DFT results

* AlFeGd in Amm2, no. 38: PBE+U unit cell volume (Z = 8) 447.1 Å³, volume per atom 18.63 Å³